DFT results

Calculations on C1 N1 V1 W1 in Amm2 with r²SCAN yield an energy of formation of -0.68 eV/atom. Calculations on MgV6O14(OH)2·2H2O in P1 with r2SCAN+U yield an energy of formation of -2.03 eV/atom. Calculations on Pm(OH)3 in P63/m with r²SCAN yield an energy of formation of -2.08 eV/atom. Calculations on Bi3 K3 S1 Se3 Te2 in Cm with PET-MAD-S 1.6 (machine-learned potential) yield an energy of formation of -0.86 eV/atom.